Calculated properties

PBEsol gives TiGeO$_{4}$ (space group Cmmm) a unit cell volume (Z = 2) of 119.1 Å³. r2SCAN predicts that C40 tantalum digermanide has a unit cell volume (9 atoms) of 144.3 Å³. WC gives Li$_{2}$PtSb (space group F$\bar{4}$3m) a cell volume (16 atoms) of 251.1 Å³. SevenNet-0 (machine-learned potential) gives chalcopyrite copper indium diselenide (space group I$\bar{4}$2d) a unit cell volume of 407.0 Å³, a number of formula units Z of 4 and a volume per atom of 25.43 Å³. PBEsol gives Fe$_{2}$Mo (space group P6$_{3}$/mmc) (remark: doubtful) a cell volume V (Z = 4) of 140.6 Å³. PET-OMat-S (machine-learned potential) gives V2Ni (space group P-3m1) a volume of the conventional unit cell (Z = 2) of 75.13 Å³. optB88-vdW gives Sr$_{3}$GaO (space group Pm$\bar{3}$m) a unit cell volume (5 atoms) of 133.8 Å³. PBEsol predicts that Pd$_{6}$NiAl (space group P4/mmm) has a cell volume of 111.2 Å³, a number of formula units Z of 1 and a volume per atom of 13.90 Å³. r2SCAN gives Ba$_{2}$Mg$_{2}$AlGa$_{5}$ (space group C222) a volume of the conventional unit cell of 475.4 Å³, a number of formula units Z of 2 and a volume per atom of 23.77 Å³. r2SCAN gives Zr$_{2}$Pd$_{5}$Pt$_{5}$ (space group C2/m) a unit-cell volume of 380.4 Å³ and a number of atoms in the cell of 24. PBEsol gives Co$_{3}$Cu (space group P$\bar{6}$m2) a volume of the unit cell of 42.37 Å³, a number of atoms in the cell of 4 and a volume per atom of 10.59 Å³. r2SCAN predicts that Y5Si3 (space group I4/mcm) has a cell volume V (Z = 4) of 776.3 Å³ and a volume per atom of 24.26 Å³. GFN1-xTB (tight binding) gives boron arsenide (BAs) (space group Fmm2) a volume of the unit cell of 140.7 Å³ and a number of formula units Z of 4. PET-MAD-S 1.6+D3(BJ) (machine-learned potential) predicts that MgZnTe2 (space group P-4m2) has a cell volume of 121.6 Å³, a number of atoms in the cell of 4 and a volume per atom of 30.40 Å³. HSEsol predicts that ZrFe$_{2}$Al (space group Immm) (remark: doubtful: the cells may be in different spin or electronic states, so their differences needn't come from the stated change) has a conventional cell volume (8 atoms) of 121.3 Å³. SCAN+rVV10 predicts that TiRhNi$_{2}$ (space group I4/mmm) has a volume of the conventional unit cell of 97.64 Å³ and a number of formula units Z of 2. PBE predicts that In3PAsSb (space group Cm) has a volume of the unit cell (12 atoms) of 370.9 Å³. LDA gives Zr$_{2}$Sn$_{3}$S$_{7}$Se$_{3}$ (space group Cm) a volume of the unit cell (Z = 2) of 671.2 Å³. PET-OMAD-S (machine-learned potential) predicts that InAl$_{2}$N$_{3}$ (space group I$\bar{4}$m2) has a unit-cell volume (12 atoms) of 143.9 Å³. CHGNet 0.3.0 (machine-learned potential) predicts that Cd$_{6}$S$_{5}$Se (space group C2/m) has a unit cell volume of 512.0 Å³, a number of atoms in the cell of 24 and a volume per atom of 21.33 Å³. PBE gives Zr$_{3}$Si$_{3}$N$_{8}$ (space group R3) a volume of the conventional unit cell (hexagonal axes) of 505.2 Å³ and a number of formula units Z of 3. LDA predicts that sodium cadmium phosphate (NaCdPO$_{4}$) (space group I$\bar{4}$) has a unit-cell volume (14 atoms) of 205.4 Å³. r2SCAN+rVV10 gives silver sulfide (Ag$_{2}$S) (space group I4$_{1}$32) a cell volume (48 atoms) of 905.3 Å³. vdW-DF-cx predicts that NiB$_{36}$N$_{36}$ (space group C2/m) has a cell volume V of 1317 Å³ and a number of formula units Z of 2.